Simulation summary

formula & symmetry & theory & remark & formation energy [eV atom⁻¹] \\
\hline
PdB & I41/amd & RPA@r2SCAN & - & 0.04 \\
half-Heusler CoVGe & - & DFT-LDA & - & -0.50 \\
Co6RhIr3 & P3m1 & DFT (r2SCAN) & doubtful: it includes the strain energy of another functional's geometry & 0.05 \\
SrFe(AsO4)2 & C2/m & r2SCAN+U & - & -1.79 \\
Mg2Sc6O & Fm-3m & DFT (r2SCAN) & - & -0.69 \\
HfInLiS4 & P4122 & r2SCAN+rVV10 & - & -1.40 \\
NaCl2 & I4/mmm & hybrid DFT (HSE06) & - & -1.27 \\
LuGeTe & P4/nmm & DFT (r2SCAN) & doubtful: it includes the strain energy of another functional's geometry & -0.91 \\
AuLu3O6 & P-1 & WC & doubtful: it includes the strain energy of another functional's geometry & -2.83 \\
GaAu3Pd4 & I4/mmm & r2SCAN+rVV10 & - & -0.30 \\
CBiO3 & R-3m & r2SCAN+D3(BJ)-ATM & - & -1.34 \\
PtLi3NaO4 & P1 & DFT (r2SCAN) & - & -1.37 \\